DFT results

When Sr2ZnBiAs [Cmc2_1, No. 36] (at 600 K) is calculated with r2SCAN+rVV10, the lattice thermal conductivity κ_L in the a direction is 1.1 W/mK, the κ_ph ∥ b is 0.53 W/mK and the κ_ph ∥ c is 0.61 W/mK.
When Ca3RuO6 [P2_1/c, No. 14] (at 600 K) is calculated with r2SCAN meta-GGA, the lattice thermal conductivity κ_L in the a direction is 1.9 W/mK, the κ_ph ∥ b is 1.7 W/mK and the κ_ph ∥ c is 1.9 W/mK.
We ran r2SCAN meta-GGA on Na2GeTeO6 [P-31c, No. 163] (at 300 K) and found that its lattice thermal conductivity κ_L in the a direction is 10 W/mK, its κ_ph ∥ b is 10 W/mK and its κ_ph ∥ c is 3.2 W/mK.
We ran r2SCAN+rVV10 on Ba2SrIn2As4 [C2/m, No. 12] (at 600 K) and found that its phonon thermal conductivity (κ_ph) is 0.86 W/mK, its isotopically pure κ_ph is 0.86 W/mK, its lattice thermal conductivity at a crystallite size of 100 nm is 0.73 W/mK, its lattice thermal diffusivity (D_lat) is 0.62 mm²/s, its C_V per unit volume is 1.38 MJ/(m³ K) and its heat-capacity-weighted relative anharmonic linewidth (% of phonon frequency) is 4.9.
When SrCa2WO6 [R3, No. 146] (at 300 K) is calculated with r2SCAN meta-GGA, the phonon thermal conductivity (κ_ph) is 3.6 W/mK, the isotopically pure κ_ph is 3.6 W/mK, the lattice thermal conductivity at a crystallite size of 100 nm is 2.5 W/mK, the lattice thermal diffusivity (D_lat) is 1.6 mm²/s, the C_V per unit volume is 2.31 MJ/(m³ K) and the heat-capacity-weighted relative anharmonic linewidth (% of phonon frequency) is 3.0.
We ran r2SCAN meta-GGA on Pt2Mo-type VNi2 [Immm, No. 71] (at 600 K) (remark: metallic, and in good metals electrons carry most of the heat; by r2SCAN, their part is 51 W/(m K) at 300 K; the lattice part leaves out scattering by electrons, so may be too high) and found that its lattice thermal conductivity κ_L in the a direction is 18 W/mK, its κ_ph ∥ b is 14 W/mK and its κ_ph ∥ c is 12 W/mK.
When Ca2Zn2As3 [C2/m, No. 12] (at 300 K) is calculated with r2SCAN meta-GGA, the phonon thermal conductivity (κ_ph) is 2.2 W/mK, the isotopically pure κ_ph is 2.3 W/mK, the lattice thermal conductivity at a crystallite size of 100 nm is 1.7 W/mK, the lattice thermal diffusivity (D_lat) is 1.2 mm²/s, the C_V per unit volume is 1.82 MJ/(m³ K) and the heat-capacity-weighted relative anharmonic linewidth (% of phonon frequency) is 2.1.
We ran r2SCAN meta-GGA on Chinese purple (BaCuSi2O6) [I4_1/acd, No. 142] (at 300 K) and found that its lattice thermal conductivity κ_L in the a direction is 2.5 W/mK, its κ_ph ∥ b is 2.5 W/mK and its κ_ph ∥ c is 0.52 W/mK.
We ran r2SCAN+U on V2Si4O11 [P-1] (at 600 K) and found that its lattice thermal conductivity κ_L in the a direction is 2.4 W/mK, its κ_ph ∥ b is 1.7 W/mK and its κ_ph ∥ c is 2.1 W/mK.
We ran r2SCAN meta-GGA on Y3CuGeSe7 [P6_3, No. 173] (at 300 K) and found that its lattice thermal conductivity κ_L in the a direction is 1.3 W/mK, its κ_ph ∥ b is 1.3 W/mK and its κ_ph ∥ c is 1.4 W/mK.
We ran r2SCAN+U on double perovskite Y2CoMnO6 (at 600 K) and found that its phonon thermal conductivity (κ_ph) is 3.4 W/mK, its isotopically pure κ_ph is 3.4 W/mK, its lattice thermal conductivity at a crystallite size of 100 nm is 2.8 W/mK, its lattice thermal diffusivity (D_lat) is 0.98 mm²/s, its C_V per unit volume is 3.52 MJ/(m³ K) and its heat-capacity-weighted relative anharmonic linewidth (% of phonon frequency) is 3.9.
We ran r2SCAN+rVV10 on CuHg2GaSe4 [I-42m, No. 121] (at 300 K) and found that its phonon thermal conductivity (κ_ph) is 1.0 W/mK, its isotopically pure κ_ph is 1.0 W/mK, its lattice thermal conductivity at a crystallite size of 100 nm is 0.83 W/mK, its lattice thermal diffusivity (D_lat) is 0.63 mm²/s, its C_V per unit volume is 1.59 MJ/(m³ K) and its heat-capacity-weighted relative anharmonic linewidth (% of phonon frequency) is 5.2.